formula & space group & functional & result \\
\hline
FeF$_3$ & P6$_3$/m, No. 176 & r2SCAN+U & volume of the unit cell 320.4 Å³; number of atoms in the cell 24 \\
AlIrO$_4$ & Cmmm, No. 65 & PBEsol & unit cell volume 117.9 Å³; number of atoms in the cell 12; volume per atom 9.824 Å³ \\
ordered In$_{0.5}$Al$_{0.5}$N & P$\bar{6}$m2, No. 187 & PBEsol & volume of the conventional unit cell 50.39 Å³; number of atoms in the cell 4; volume per atom 12.60 Å³ \\
ZnTlGe & P63mc & PBEsol & volume of the unit cell 145.5 Å³; number of formula units Z 2 \\
TiHfSi$_4$ & Amm2, No. 38 & PBE & unit cell volume 184.6 Å³; number of formula units Z 2 \\
MoNaCl$_6$ & R$\bar{3}$, No. 148 & PET-OMat-S (machine-learned potential) & conventional cell volume (hexagonal axes) 659.7 Å³; number of atoms in the cell 24; volume per atom 27.49 Å³ \\
Ga5P4As & R3m & PBEsol & cell volume (hexagonal axes) 617.9 Å³; number of atoms in the cell 30 \\
GaZnYCaAs$_2$O$_2$ & R3m, No. 160 & r2SCAN+rVV10 & conventional cell volume (hexagonal axes) 437.3 Å³; number of formula units Z 3 \\
Ta$_2$Ti$_2$N$_3$ & I4/mmm, No. 139 & r2SCAN+SOC & unit cell volume (Z = 2) 157.1 Å³ \\
2H-WSe$_2$ & - & GFN1-xTB (tight binding) & unit-cell volume 113.1 Å³; number of atoms in the cell 6 \\
AgAu5Cu & Imm2 & r²SCAN & unit-cell volume 234.1 Å³; number of atoms in the cell 14; volume per atom 16.72 Å³ \\
IrCoHf$_2$Zr$_2$Si$_4$ & C222, No. 21 & HSE06 & conventional cell volume (Z = 2) 339.7 Å³ \\
La$_5$NO$_2$SeS$_3$ & Cm, No. 8 & SevenNet-0 (machine-learned potential) & unit-cell volume 1090 Å³; number of atoms in the cell 48; volume per atom 22.71 Å³ \\
NiCoMn$_2$ & Cmmm, No. 65 & PBEsol & cell volume V (Z = 2) 82.18 Å³; volume per atom 10.27 Å³ \\
Ca$_2$NF & Fd$\bar{3}$m, No. 227 & PET-MAD-S 1.6 (machine-learned potential) & unit-cell volume (Z = 16) 985.4 Å³ \\
Sr3PbHf4Ge4O20 & C2 & r²SCAN & volume of the unit cell 899.2 Å³; number of atoms in the cell 64 \\
CrLiO$_2$ & R$\bar{3}$m, No. 166 & r2SCAN+U & cell volume (hexagonal axes) 211.7 Å³; number of atoms in the cell 24; volume per atom 8.820 Å³ \\
TiRh4Al3 & I4/mmm & rVV10 & conventional cell volume 226.9 Å³; number of formula units Z 2 \\
Zn$_2$PdLa$_2$ & C2/m, No. 12 & PBEsol & volume of the unit cell (10 atoms) 219.3 Å³; volume per atom 21.93 Å³ \\
ordered Mg$_{0.5}$Hg$_{0.5}$Se & P6$_3$mc, No. 186 & PBE & conventional cell volume (8 atoms) 230.6 Å³ \\
MoCs$_2$O$_2$S$_2$ & C2/c, No. 15 & PBEsol & volume of the conventional unit cell (28 atoms) 788.3 Å³ \\
WTiCB & R3m, No. 160 & RPBE & cell volume (hexagonal axes, 12 atoms) 130.5 Å³ \\
ordered Hg$_{0.25}$Zn$_{0.75}$Se & Pmn2$_1$, No. 31 & HSEsol & unit cell volume (16 atoms) 379.5 Å³; volume per atom 23.72 Å³ \\
SnInLiCl$_6$ & P$\bar{3}$1c, No. 163 & r2SCAN+rVV10 & cell volume V (18 atoms) 446.4 Å³ \\